When CaAu2F8 (I422, #97) is calculated with r²SCAN (remark: signs depend on the cell's orientation), the electro-optic coefficient r41 is -0.73 pm/V.

When BiMn(BO3)2 (P-1) (at 300 K) is calculated with r2SCAN+U, the size of cubic forces relative to harmonic forces in per cent for classical thermal motion is 14, the % of heat-carrying phonon scattering from 4ph processes is 7 and the Wigner coherence term as a percentage of total κL is 11.

When La2PdGe2 (C2/m, #12) is calculated with r²SCAN, the intraband plasma frequency is 1.61 eV, the root-mean-square Fermi velocity is 2.54 ×10⁵ m/s, the ρλ is 55.3 ×10⁻¹⁶ Ω m², the min. plasma freq. is 1.03 eV, the plasma frequency along the direction where it is highest is 1.89 eV and the ρ0λ along the best axis is 41.6 ×10⁻¹⁶ Ω m².

We ran r2SCAN+rVV10 on amorphous Sb22Se78 (remark: a learned potential made the glass) and found that its density is 4.804 g/cm3, its average coordination number Z is 2.32 and its E_form is -0.0469 eV per atom.

We ran r2SCAN+rVV10 on YPoI (Pmmn, #59) and found that its mean atomic volume is 39.2 A^3/atom.

We ran r2SCAN+rVV10 on Sr2CaLaTe4 (P2/m, #10) and found that its 5d orbital population per La atom (occupied states) is 2.2, its 4f orbital population per La atom (occupied states) is 0.2, its DOS-weighted average of E − EF over occupied La 4f states is -2.84 eV, its 5s orbital population per Te atom (occupied states) is 1.8, its DOS-weighted average of E − EF over occupied Te 5s states is -12.16 eV and its 5p orbital population per Te atom (occupied states) is 5.1.

When Ba2ScInS5 (Cmc21, #36) is calculated with r²SCAN, the Kurtz–Perry effective second-harmonic generation coefficient dKP is 5.94 pm/V, the maximum second-order NLO coefficient d for co-polarized fundamental and SH waves is 10.3 pm/V and the nonlinear optical Miller delta δM is 0.064 pm/V.

We ran r2SCAN+D4 on TbBr (R-3m) (no spin) and found that its ΔEf is -1.39 eV per atom.

We ran r2SCAN+rVV10 on Rb2K2HgSb2 (R-3m) and found that its hole effective mass in the ab plane is 2.1 m0 and its effective mass of holes in the c direction is 3.1 m0.

We ran r²SCAN on RhPt3 (Pm-3m, #221) and found that its absorptive part of the interband relative permittivity at 3 eV is 12 and its absorptive part of the interband relative permittivity at 5 eV is 4.3.

We ran r2SCAN+rVV10 on Ga2O(CN2)2 (P-3c1, #165) and found that its ΔEf is -0.42 eV per atom.

We ran HSE06 + SOC on electrons in the conduction band of Mg2ZrSnO6 (R3, #146) and found that its thermoelectric power at 600 K and a carrier density of 1e+18 cm⁻³ is -539 uV/K, its thermoelectric power at 600 K and a carrier density of 1e+19 cm⁻³ is -347 uV/K, its thermoelectric power at 600 K and a carrier density of 1e+20 cm⁻³ is -195 uV/K and its thermoelectric power at 600 K and a carrier density of 1e+21 cm⁻³ is -110 uV/K.

When W2IrPt5 (Amm2, #38) is calculated with PET-OMat-S (machine-learned potential), the mean atomic volume is 15.5 A^3/atom.

When BaIr2Cu (R3m, #160) (biaxially strained by -2.4% in the (0001) plane) is calculated with PET-OMat-S (machine-learned potential), the mean atomic volume is 22.4 A^3/atom.

We ran r2SCAN and r2SCAN+rVV10 on AgInGeSe4 (I-4, #82) and found that its ωLO,max is 291 cm⁻¹.

When fluorite CaF2 is calculated with r²SCAN, the Fröhlich α for holes is 7.9 and the electron polaron coupling constant α is 3.5.

When SrYPt2Ga2 (P-3m1) is calculated with r²SCAN, the density of states at the Fermi level is 0.53 per eV per atom.

When ZnGa2Al (P4/mmm, #123) is calculated with r²SCAN, the resistivity–mean free path product along the worst axis is 6.85 ×10⁻¹⁶ Ω m².

When ordered Hf0.25Ti0.75Si (Pm, #6) is calculated with r²SCAN (remark: metallic, and in good metals electrons carry most of the heat), the ratio of bulk to shear moduli (K/G) is 1.50, the longitudinal acoustic velocity is 7.06 km/s, the transverse wave speed cT is 4.20 km/s, the average elastic wave velocity vm is 4.65 km/s, the Debye temperature TD is 557 K and the amorphous limit of the lattice thermal conductivity is 1.4 W m-1 K-1.

We ran r²SCAN on VFe4Pt5 (P4/mmm, #123) and found that its resistivity–mean free path product along the worst axis is 44.2 ×10⁻¹⁶ Ω m².

When SrNiC2 (Amm2, #38) (T/K = 600) is calculated with r²SCAN, the lattice thermal conductivity (kL) is 7.1 W m-1 K-1, the isotopically pure κph is 7.2 W m-1 K-1, the lattice thermal conductivity at a grain size of 100 nm is 5.2 W m-1 K-1, the lattice thermal diffusivity is 2.7 mm²/s, the isochoric heat capacity per unit volume is 2.67 MJ/(m³ K) and the heat-capacity-weighted anharmonic linewidth (% of frequency) is 2.8.

We ran rev-vdW-DF2 on C10H9BrClNO2 (P21, #4) and found that its calculated minimum vertical band gap is 3.894 eV.

We ran r²SCAN on TiNbMnRh (P4mm) and found that its antiferromagnetic ordering temperature is 1200 K, its molecular-field ordering temperature is 1580 K, its ΘCW is 1420 K, its magnon bandwidth is 470 meV, its highest magnon speed is 39 km/s and its minimum magnon velocity v_min is 22 km/s.

We ran MS2 on Cs2KVBr6 (Fm-3m, #225) (fixed Cs2KVCl6 cell) and found that its net magnetization is 0.20 Bohr magnetons per atom.